Computed values

We ran DFT-r2SCAN on NiCo₅S₈ (space group No. 216) and found that its net magnetic moment μ is 0.07 μB per atom. When Ca2NiIn8 (space group P4/mmm) is calculated with DFT-r2SCAN, the average partial charge on calcium by Bader partitioning is 1.28 e, the average partial charge on nickel by Bader partitioning is -0.53 e and the average partial charge on indium by Bader partitioning is -0.25 e. When W₅Si₃ deposited on Si(111), with interfacial Ca is calculated with r2SCAN with HSE06 band edges (remark: this method failed its lab check), the Schottky barrier Φ_n is 0.33 eV and the Schottky barrier Φ_p is 0.79 eV. We ran DFT-r2SCAN on TiSn₇O₁₆ (space group No. 71) and found that its root mean square displacement (RMSD) of O along the crystallographic a axis at 298 K is 0.077 Å, its b-axis RMS displacement of O at 298 K is 0.079 Å and its 298 K rms displacement ⟨u_c²⟩^(1/2) of oxygen atoms is 0.063 Å.